Calculated properties

Calculations on rhombohedral Na5As2H (No. 160) with DFT-PBEsol yield a volume of the conventional unit cell (hexagonal axes) of 532.6 Å³ and a number of formula units Z of 3.
With DFT-PBEsol, we obtain for tetragonal Mg2ZrTi (No. 99) a volume of the conventional unit cell of 83.03 Å³ and a number of formula units Z of 1.
With DFT (r2SCAN), we obtain for Li2Fe3Ni9P7 (P-6) a unit cell volume of 245.7 Å³ and a number of atoms in the cell of 21.
Calculations on tetragonal SrMn4Cu4As4 (No. 87) with DFT-PBE yield a cell volume V (Z = 2) of 441.0 Å³.
With BEEF-vdW, we obtain for orthorhombic TaPt (No. 63) a unit cell volume of 135.8 Å³ and a number of formula units Z of 4.
With HISS, we obtain for Hf3Co6B3Si2Ge (Fmm2) a unit cell volume of 687.4 Å³, a number of formula units Z of 4 and a volume per atom of 11.46 Å³.
Calculations on MgPd5Ag2 (I4/mmm) with hybrid DFT (HSE06) yield a cell volume V (16 atoms) of 251.9 Å³.
With hybrid DFT (HSE06), we obtain for monoclinic InTa3O9 (No. 11) a volume of the conventional unit cell (Z = 2) of 320.8 Å³ and a volume per atom of 12.34 Å³.